Simulation summary

With r2SCAN meta-GGA, we obtain for Ti$_3$Si (space group Pmmn, #59) an average imaginary part of the interband relative permittivity (800–2500 nm) of 42.

With optB88-vdW, we obtain for Ta7Ir (space group Pm-3) a calculated bandgap of 0.00 eV.

With r2SCAN+U, we obtain for MnBO$_3$ (space group C2/c, #15) an effective mass of electrons of 0.98 mₑ.

Calculations on the CuGaSe$_2$(110) [I$\bar{4}$2d]/MgSc$_2$S$_4$(110) [Fd$\bar{3}$m] heterointerface with r2SCAN+rVV10 with HSE06 band edges yield a VBO (CuGaSe$_2$ relative to MgSc$_2$S$_4$) of 1.56 eV and a CBO (CuGaSe$_2$ relative to MgSc$_2$S$_4$) of 0.313 eV.

Calculations on Ta$_6$WFe (space group I4/mmm, #139) with r2SCAN meta-GGA yield a slope of ln(magnetic moment) vs. ln(volume) of 3.36 and a K of 210 GPa.

With HISS, we obtain for VRh (space group Cmmm, #65) (+4.5% biaxial strain in the (100) plane) a calculated bandgap of 0.00 eV.

With r2SCAN meta-GGA, we obtain for PdPt$_4$S$_8$ (space group R$\bar{3}$m, #166) a real part of the dielectric function at 633 nm of 7.9 and an optical dielectric constant (imaginary part, 633 nm) of 11.

With r2SCAN+U, we obtain for Sr2FeTaO6 (space group Fm-3m) a largest spin magnetic moment in an atom-centered sphere of 4.02 Bohr magnetons.

Calculations on TiIr2Al8 (space group Immm) with r2SCAN meta-GGA yield a ratio of absorption cross-section to particle volume for a small sphere suspended in water at wavelengths of 400 to 700 nm of 11 μm²/μm³ and a ratio of absorption cross-section to particle volume for a small sphere suspended in water at wavelengths of 700 to 1350 nm of 4.6 μm²/μm³.

Calculations on electrons in the conduction band of CsCl-type RhGa with HSE06 + spin-orbit coupling yield a S (600 K, doping 1e+18 cm⁻³) of -6 μV/K, a S (600 K, doping 1e+19 cm⁻³) of -6 μV/K, a S (600 K, doping 1e+20 cm⁻³) of -6 μV/K and a S (600 K, doping 1e+21 cm⁻³) of -6 μV/K.

Calculations on Y$_7$Ge$_3$N$_2$ (space group Cmmm, #65) with r2SCAN meta-GGA yield a plasma frequency of 3.25 eV, an rms band velocity at the Fermi level of 4.33 ×10⁵ m/s, a ρ$_0$ × λ of 20.5 ×10⁻¹⁶ Ω m², a plasma frequency along the direction where it is lowest of 3.02 eV, a plasma frequency along the direction where it is highest of 3.47 eV and a resistivity–mean free path product along the best axis of 17.7 ×10⁻¹⁶ Ω m².

Calculations on Zn$_3$CrN$_4$ (space group Pmn2$_1$, #31) with r2SCAN meta-GGA yield a b-axis hole effective mass of 0.83 mₑ, an a-axis hole effective mass of 1.1 mₑ and a hole effective mass along [001] of 1.7 mₑ.